formula & symmetry & system & functional & room-temperature spectral width of the acceptor emission [eV] & Huang–Rhys parameter S of the defect center \\
\hline
tetragonal Zn₃HgS₄ & I4̄2m & phosphorus incorporated on the sulfur sublattice (P_S) & the study of a defect (r2SCAN+rVV10, along one configuration coordinate) & 0.30 & 9.3 \\